First-principles data

3R β-CuCNS (space group R3m) was studied in DFT-LDA, where its volume of the unit cell (hexagonal axes, 12 atoms) equals 191.4 Å³ and its volume per atom equals 15.95 Å³.

Within r2SCAN meta-GGA, hexagonal Sn₂N₂Se (space group P6₃/mmc) is found to have a volume of the conventional unit cell of 158.9 Å³ and a number of formula units Z of 2.

rhombohedral Ca₄PdAu₂Ag (space group R-3m) was studied in r2SCAN meta-GGA, where its volume of the conventional unit cell (hexagonal axes) equals 559.5 Å³ and its number of atoms in the cell equals 24.

Within r2SCAN meta-GGA, hexagonal Sr₂PtCuP₂ (space group P-6m2) is found to have a cell volume V (Z = 1) of 128.3 Å³ and a volume per atom of 21.39 Å³.

rhombohedral ordered K₀.₂Na₀.₈Cl (space group R-3m) was studied in PET-MAD-S 1.6 (machine-learned potential), where its unit cell volume (hexagonal axes, 30 atoms) equals 707.6 Å³.

Within r2SCAN meta-GGA, orthorhombic Al₄O₂(BO₄)(BO₃) (space group Cmc2₁) is found to have a cell volume V (60 atoms) of 596.4 Å³.

Within DFT-LDA, tetragonal TaPt (space group P4/mmm) is found to have a unit cell volume of 31.05 Å³, a number of atoms in the cell of 2 and a volume per atom of 15.52 Å³.

orthorhombic Sn₄SSeTe₂ (space group Pmm2) was studied in HSE06 hybrid DFT, where its conventional cell volume equals 235.6 Å³ and its number of formula units Z equals 1.

Within r2SCAN meta-GGA, Sr2Pd5Ge4 (space group Cmce) is found to have a unit-cell volume of 880.0 Å³, a number of atoms in the cell of 44 and a volume per atom of 20.00 Å³.

Within r2SCAN meta-GGA, orthorhombic Y₂Co₅Ni₅ (space group Pmmm) is found to have a unit cell volume of 163.2 Å³ and a number of atoms in the cell of 12.

Within DFT-LDA, tetragonal Ti₅Pd (space group P4/mmm) is found to have a cell volume V of 93.32 Å³ and a number of formula units Z of 1.

rhombohedral PdZnAl₄ (space group R-3m) was studied in DFT (PBEsol), where its volume of the conventional unit cell (hexagonal axes, 18 atoms) equals 308.5 Å³.

Within EAM (force field), rhombohedral FeCoPt₅ (space group R3m) is found to have a volume of the unit cell (hexagonal axes) of 290.2 Å³ and a number of atoms in the cell of 21.

Within SCAN+rVV10, tetragonal RhIn₂ (space group I4/mcm) is found to have a volume of the unit cell of 239.3 Å³ and a number of atoms in the cell of 12.

Within r2SCAN meta-GGA, Sr2Te3 (space group P-1) is found to have a cell volume (Z = 1) of 190.2 Å³ and a volume per atom of 38.05 Å³.

Within r2SCAN meta-GGA, antifluorite Na₂O is found to have a cell volume of 166.2 Å³ and a number of atoms in the cell of 12.

Within r2SCAN meta-GGA, NaMn2O4 (space group R-3m) is found to have a unit cell volume (hexagonal axes, Z = 6) of 459.5 Å³ and a volume per atom of 10.94 Å³.

Within MACE-MPA-0 (machine-learned potential), TaNb3N4O4 (space group Cm) is found to have a unit cell volume of 337.4 Å³ and a number of formula units Z of 2.

Within r2SCAN+rVV10, tetragonal Ca₈YBiS₄F₁₄ (space group P4mm) is found to have a unit cell volume (28 atoms) of 445.2 Å³.

rhombohedral Ga₂Al₂BSb₅ (space group R3m) was studied in r2SCAN-L, where its unit cell volume (hexagonal axes, 30 atoms) equals 810.1 Å³.

rhombohedral Mn₃Fe₃Co₅Si₅ (space group R3m) was studied in r2SCAN meta-GGA, where its conventional cell volume (hexagonal axes, Z = 3) equals 512.8 Å³.

Nb2Mo (space group I4/mmm) was studied in r2SCAN meta-GGA, where its unit cell volume equals 102.8 Å³, its number of atoms in the cell equals 6 and its volume per atom equals 17.13 Å³.

Within r2SCAN meta-GGA, orthorhombic Mg₃Ag₂Ga₉ (space group Immm) is found to have a unit cell volume (Z = 2) of 505.1 Å³.

Within r2SCAN+U, Ti5IrO12 (space group I41md) is found to have a volume of the unit cell of 758.2 Å³ and a number of formula units Z of 4.